First-principles data

Compound	Symmetry	Theory	Result
YRh₂AlGa	Fmm2	PET-MAD-S 1.6 (machine-learned potential)	unit-cell volume 352.1 Å³; number of formula units Z 4; volume per atom 17.60 Å³
TiPtGe	P6̄m2	GGA-PBEsol	unit cell volume 45.21 Å³; number of atoms in the cell 3
Pb₃SnS₄	C2/m	PET-MAD-S 1.6 (machine-learned potential)	cell volume (Z = 2) 420.8 Å³
La₂Ru₄ZnGe₃	P4̄m2	r²SCAN	unit cell volume (10 atoms) 185.9 Å³
21R-carborundum	R3m	PET-OMat-S (machine-learned potential)	unit-cell volume (hexagonal axes) 440.4 Å³; number of atoms in the cell 42
MnRh₆Cu	P4/mmm	r²SCAN	unit-cell volume 107.9 Å³; number of atoms in the cell 8
Sr3AgIn	Cmcm	GGA-PBEsol	unit cell volume 690.5 Å³; number of formula units Z 4
SrMg5Pd2	Immm	GGA-PBEsol	unit-cell volume 360.4 Å³; number of atoms in the cell 16
FePt₅	P3̄m1	EAM (force field)	unit cell volume (6 atoms) 85.88 Å³
SnSO	Pna2₁	GGA-PBE	unit cell volume (Z = 4) 220.7 Å³
Rh₃PtGe₄	Pm	revTPSS	volume of the conventional unit cell (8 atoms) 121.0 Å³
rock-salt vanadium(IV) carbide	Fm3̄m	SCAN	cell volume 71.42 Å³; number of formula units Z 4
PbMg5S3Se3	Cm	SevenNet-0 (machine-learned potential)	cell volume V (24 atoms) 643.7 Å³
Cs6CuAgO2	P-6m2	r²SCAN	unit cell volume (10 atoms) 402.2 Å³
Mg₂Ga₂S₂Se₃	P3̄m1	r2SCAN+D3(BJ)	volume of the unit cell 197.0 Å³; number of formula units Z 1
Mg₄PdAu₃Al₂	C2	MACE-MPA-0 (machine-learned potential)	cell volume (Z = 2) 375.7 Å³
Rh₄GaSi₃	Pm	r²SCAN	unit cell volume 110.6 Å³; number of formula units Z 1
Cd₄HgZnTe₆	P3m1	GGA-PBEsol	cell volume (12 atoms) 395.6 Å³; volume per atom 32.96 Å³
IrNi3Si4	Cc	GGA-PBEsol	cell volume V (Z = 4) 399.4 Å³
Ca₂Ga₂O₂Se₃	P3̄m1	HSE	unit cell volume 198.9 Å³; number of formula units Z 1
magnesium difluoride	P2/m	r2SCAN+rVV10	unit-cell volume 267.6 Å³; number of atoms in the cell 24; volume per atom 11.15 Å³
hafnium(IV) silicate	I4₁md	GGA-PBEsol	unit cell volume 243.0 Å³; number of atoms in the cell 24
MnCoAl	P4/nmm	MACE-MPA-0 (machine-learned potential)	cell volume 68.97 Å³; number of atoms in the cell 6
LaNi₂PC	Cmcm	PET-MAD-S 1.6 (machine-learned potential)	unit cell volume (20 atoms) 282.2 Å³